Simulation summary

At the Boltzmann equation in PET-MAD, on a structure that the potential relaxed and DFT didn't, with In's mass set to 45 level, MgInIrS4 (Imma) (temperature: 300, mass of: In, mass: 45.0) shows a share of the lattice thermal conductivity that is tunnelling between modes at 300 K by the Boltzmann equation in a learned potential, with one element's mass changed of 2.08 %, a share of the heat-carrying phonons' scattering that is by four-phonon collisions at 300 K by the Boltzmann equation in a learned potential, with one element's mass changed of 4.2 %, a free path beyond which half of the heat is carried at 300 K by the Boltzmann equation in a learned potential, with one element's mass changed of 117.0 nm, a lattice thermal conductivity along a at 300 K by the Boltzmann equation in a learned potential, with one element's mass changed of 12.24 W/(m K), a lattice thermal conductivity along b at 300 K by the Boltzmann equation in a learned potential, with one element's mass changed of 9.15 W/(m K) and a lattice thermal conductivity along c at 300 K by the Boltzmann equation in a learned potential, with one element's mass changed of 10.13 W/(m K).

According to Boltzmann equation in PET-MAD, on a structure that the potential relaxed and DFT didn't, with Sb's mass set to 180.9, AlSbO4 (I41md) (temperature: 300, mass of: Sb, mass: 180.9) has a share of the lattice thermal conductivity that is tunnelling between modes at 300 K by the Boltzmann equation in a learned potential, with one element's mass changed of 1.80 %, a share of the heat-carrying phonons' scattering that is by four-phonon collisions at 300 K by the Boltzmann equation in a learned potential, with one element's mass changed of 1.8 %, a free path beyond which half of the heat is carried at 300 K by the Boltzmann equation in a learned potential, with one element's mass changed of 99.3 nm, a lattice thermal conductivity along a at 300 K by the Boltzmann equation in a learned potential, with one element's mass changed of 23.29 W/(m K), a lattice thermal conductivity along b at 300 K by the Boltzmann equation in a learned potential, with one element's mass changed of 23.29 W/(m K) and a lattice thermal conductivity along c at 300 K by the Boltzmann equation in a learned potential, with one element's mass changed of 30.98 W/(m K).